{"formula": "Ba4PI3", "sg": "Cmmm", "xc": "r²SCAN+rVV10", "ΔE_hull [meV/atom]": 1, "atomisation energy per atom [eV per atom]": 3.76, "electronic DOS g(E_F) [per eV per atom]": 0.40, "unrenormalised electronic heat capacity coefficient [mJ/(mol K²)]": 7.60, "density ρ [g cm⁻³]": 4.93, "E_form (SOC) [eV per atom]": -1.648}